[PBE] hexagonal LaTm [P-6m2, #187]: cell volume (Z = 1) = 72.05 Å³
[MACE-MPA-0 (machine-learned potential)] Sr4Sn4As3P [Cm]: cell volume = 686.2 Å³, number of formula units Z = 2
[r2SCAN] monoclinic Ga4PAs3 [Pm, #6]: cell volume = 176.6 Å³, number of formula units Z = 1
[SevenNet-l3i5 (machine-learned potential)] BaTa2O6 [P-31m]: cell volume = 145.0 Å³, number of atoms in the cell = 9, volume per atom = 16.11 Å³
[r2SCAN] trigonal RuAlBaO6 [P312, #149]: cell volume = 125.8 Å³, number of atoms in the cell = 9
[PBEsol] orthorhombic NbTiSe4 [Cmmm, #65]: cell volume (12 atoms) = 267.4 Å³
[r2SCAN+rVV10] La3SbSe2 [P63/mmc]: cell volume = 364.0 Å³, number of formula units Z = 2
[r2SCAN+rVV10] tetragonal SnCdSe2 [P4mm, #99]: cell volume = 108.8 Å³, number of atoms in the cell = 4